Task: estimate the r2SCAN+U result for MoO3 (space group P4/nmm).
Answer: conventional cell volume 113.6 Å³, number of formula units Z 2 and volume per atom 14.20 Å³

Q: What does DFT-HSE06 give for cubic Rb3SeO4F (space group #215)?
A: The cell volume V is 195.5 Å³ and the number of atoms in the cell is 9.

Task: estimate the DFT-r2SCAN result for monoclinic Ce2UPu3P6 (space group #12).
Answer: volume of the unit cell (24 atoms) 578.4 Å³

Q: What does r2SCAN+rVV10 give for La8CuTe7 (space group Fm-3m)?
A: The volume of the conventional unit cell is 2124 Å³, the number of atoms in the cell is 64 and the volume per atom is 33.19 Å³.

Task: estimate the PET-OMat-S (machine-learned potential) result for monoclinic Ca4PAsI2 (space group #12).
Answer: cell volume V 492.1 Å³ and number of atoms in the cell 16

Task: estimate the DFT-PBEsol result for tetragonal PdNiSn (space group #129).
Answer: volume of the conventional unit cell 93.66 Å³, number of atoms in the cell 6 and volume per atom 15.61 Å³

Q: What does DFT (LDA) give for ZrIrSb (space group F-43m)?
A: The cell volume V is 242.5 Å³ and the number of formula units Z is 4.

Task: estimate the PET-OMAD-S (machine-learned potential) result for orthorhombic Li2Ba2AsBi (space group #40).
Answer: unit cell volume 1409 Å³ and number of atoms in the cell 48